1. Mn₃Fe₃Ge₂ in P6̄m2: r2SCAN energy above hull 96 meV/atom, cohesive energy 3.96 eV/atom, states at Fermi level 0.57 per eV per atom, unenhanced Sommerfeld coefficient 10.64 mJ/(mol K²), density 7.62 g/cm³
2. Sr₂Zn₁₅Al₂ in R3̄m: r2SCAN energy above hull 43 meV/atom, cohesive energy 1.93 eV/atom, states at Fermi level 0.18 per eV per atom, unenhanced Sommerfeld coefficient 8.2 mJ/(mol K²), density 6.36 g/cm³
3. Fe₂Ni₈Al in C2/m: r2SCAN energy above hull 55 meV/atom, cohesive energy 4.74 eV/atom, states at Fermi level 0.69 per eV per atom, unenhanced Sommerfeld coefficient 17.9 mJ/(mol K²), density 8.38 g/cm³
4. VPd2Pt8 in C2/m: r2SCAN energy above hull 4 meV/atom, cohesive energy 5.54 eV/atom, states at Fermi level 1.17 per eV per atom, unenhanced Sommerfeld coefficient 30.4 mJ/(mol K²), density 18.39 g/cm³, formation energy with spin-orbit coupling -0.235 eV/atom
5. Hf₂CrAl₃ in P6₃/mmc: r2SCAN energy above hull 0.0 meV/atom, cohesive energy 4.92 eV/atom, states at Fermi level 0.44 per eV per atom, unenhanced Sommerfeld coefficient 6.24 mJ/(mol K²), density 7.90 g/cm³, formation energy with spin-orbit coupling -0.419 eV/atom
6. Sc₄RhAu₂Zn in R3̄m: r2SCAN energy above hull 30 meV/atom, cohesive energy 4.51 eV/atom, states at Fermi level 0.61 per eV per atom, unenhanced Sommerfeld coefficient 11.60 mJ/(mol K²), density 8.33 g/cm³, formation energy with spin-orbit coupling -0.799 eV/atom
7. Hf2TiRu3 in P4/mmm: r2SCAN energy above hull 26 meV/atom, cohesive energy 6.88 eV/atom, states at Fermi level 0.20 per eV per atom, unenhanced Sommerfeld coefficient 2.88 mJ/(mol K²), density 12.2 g/cm³, formation energy with spin-orbit coupling -0.836 eV/atom
8. MnRuPt6 in C2/m: r2SCAN energy above hull 63 meV/atom, cohesive energy 5.66 eV/atom, states at Fermi level 1.00 per eV per atom, unenhanced Sommerfeld coefficient 18.88 mJ/(mol K²), density 18.35 g/cm³, formation energy with spin-orbit coupling -0.202 eV/atom
9. Y₃Mg₂Ir₂PtZn in Amm2: r2SCAN energy above hull 4 meV/atom, cohesive energy 4.95 eV/atom, states at Fermi level 0.60 per eV per atom, unenhanced Sommerfeld coefficient 12.78 mJ/(mol K²), density 8.81 g/cm³, formation energy with spin-orbit coupling -0.802 eV/atom
10. FeAgZn in P4/nmm: r2SCAN energy above hull 51 meV/atom, cohesive energy 2.98 eV/atom, states at Fermi level 0.43 per eV per atom, unenhanced Sommerfeld coefficient 3.03 mJ/(mol K²), density 8.88 g/cm³
11. Pd₃PtZn₆ in P2₁/m: r2SCAN energy above hull 48 meV/atom, cohesive energy 3.17 eV/atom, states at Fermi level 0.29 per eV per atom, unenhanced Sommerfeld coefficient 6.7 mJ/(mol K²), density 10.7 g/cm³, formation energy with spin-orbit coupling -0.478 eV/atom
12. Sr₃Cu₂TaO₉ in P3̄m1: r2SCAN energy above hull 73 meV/atom, cohesive energy 5.37 eV/atom, states at Fermi level 0.36 per eV per atom, unenhanced Sommerfeld coefficient 12.9 mJ/(mol K²), density 6.70 g/cm³, formation energy with spin-orbit coupling -2.256 eV/atom